First-principles data

## cubic Li₂AgSb (space group F4̄3m, no. 216)
r2SCAN+rVV10 results
unit-cell volume (16 atoms): 285.3 Å³